Calculated properties

GaCrF3 (P-1) by r2SCAN+U+rVV10 → volume of the conventional unit cell (10 atoms) 148.6 Å³, volume per atom 14.86 Å³
Zr2Mn3Bi (P63/mmc) by r2SCAN → volume of the conventional unit cell 227.8 Å³, number of atoms in the cell 12
LaAg3O6 (C2/m) by r2SCAN+rVV10 → volume of the conventional unit cell (Z = 2) 285.4 Å³
LaYRu2Si2 (P4mm, #99) by PET-OMat-S (machine-learned potential) → volume of the conventional unit cell 123.6 Å³, number of atoms in the cell 6
LaAu2Cd2 (I4/mmm) by HSE06 → volume of the conventional unit cell 236.8 Å³, number of formula units Z 2
MgGa2Te4 (Ama2, #40) by PET-OMat-S (machine-learned potential) → volume of the conventional unit cell (28 atoms) 941.9 Å³
In2PN (P3m1, #156) by r2SCAN → volume of the conventional unit cell (Z = 3) 243.5 Å³, volume per atom 20.29 Å³
Cd6InSb4I3 (Fm-3m, #225) by r2SCAN+rVV10 → volume of the conventional unit cell 5264 Å³, number of formula units Z 8